First-principles data

r²SCAN run on In8C (Pma2) finished: ρ = 6.96 g/cm^3, atomization energy per atom = 2.96 eV atom⁻¹, density of states at the Fermi level = 0.39 per eV per atom
r²SCAN run on rhombohedral LuZrO3F (R3m) finished: ρ = 7.94 g/cm^3, atomization energy per atom = 7.10 eV atom⁻¹
GGA-PBEsol run on rhombohedral calcium lanthanum rhodium oxide CaLa2RhO6 (R-3) finished: ρ = 6.422 g/cm^3, average nearest-neighbor distance = 2.088 Å, unit-cell parameter a = 5.868 Å, lattice parameter c = 13.44 Å, ⟨d_NN⟩ (Rh site, 6-fold coordination) = 1.986 Å
GGA-PBEsol run on tetragonal Mg-Mo-Rh compound MgMoRh2 (P4/mmm) finished: ρ = 9.326 g/cm^3, average nearest-neighbor distance = 2.681 Å, unit-cell parameter a = 2.843 Å, lattice parameter c = 7.184 Å, ⟨d_NN⟩ (Rh site, 12-fold coordination) = 2.745 Å
r²SCAN run on SrMoSe3 (Pm-3m) finished: ρ = 5.572 g/cm^3, average nearest-neighbor distance = 2.709 Å, unit-cell parameter a = 5.004 Å, ⟨d_NN⟩ (Se site, 2-fold coordination) = 2.502 Å
r²SCAN run on orthorhombic ZnGa2SiN4 (Pmn2_1) finished: ρ = 5.53 g/cm^3, signed distance to the hull of all other phases (positive above) = 1 meV per atom, atomization energy per atom = 4.66 eV atom⁻¹
r²SCAN+D3(BJ) run on monoclinic zirconium titanium vanadium telluride ZrTiVTe6 (Cm) (remark: not the ground state) finished: ρ = 6.144 g/cm^3, average nearest-neighbor distance = 2.773 Å, unit-cell parameter a = 17.56 Å, lattice constant b = 3.795 Å, lattice parameter c = 8.210 Å, lattice angle β of the conventional cell = 109.3 °
r²SCAN+U run on monoclinic aluminium vanadate (C2/m) finished: ρ = 3.70 g/cm^3, signed distance to the hull of all other phases (positive above) = 10 meV per atom
r²SCAN+rVV10 run on amorphous Ge24Sb38Se38 (remark: a learned potential made the glass) finished: mass density = 5.320 g/cm^3, modulus of elasticity = 28.833 GPa, mean coordination number = 2.953, average bond length = 2.632 Å, ΔE_form = -0.054 eV atom⁻¹
r²SCAN+U run on orthorhombic titanium tungsten oxide TiWO4 (Cmmm) finished: ρ = 7.41 g/cm^3
r²SCAN run on rhombohedral copper zinc fluoride CuZnF6 (R-3) finished: ρ = 4.34 g/cm^3
r²SCAN+U run on tetragonal zinc manganese oxide ZnMn4O5 (I4/m) finished: ρ = 5.66 g/cm^3, signed distance to the hull of all other phases (positive above) = 28 meV per atom